Calculated properties

| Crystal | Space group | Theory | Result |
|---|---|---|---|
| TiSiO₄ | Pmn2₁ | DFT-PBE | unit-cell volume (12 atoms) 112.9 Å³ |
| LiHfRhGe | F4̄3m | DFT (r2SCAN) | volume of the unit cell 238.6 Å³; number of atoms in the cell 16; volume per atom 14.91 Å³ |